Simulation summary

- La6Co2Pd (P-31m), P-31m order with 67% unlike pairs: PBEsol+DMFT electronic heat capacity coefficient γ 19.908 mJ/(mol K²)
- CoPt (P-3m1), (10-10) surface, 6.9 Å film: PBEsol+DMFT (remark: doubtful: the cells may differ in a second way, such as a distortion that only some of them made, so their differences needn't come from the stated change) electronic heat capacity coefficient γ 51.60 mJ/(mol K²)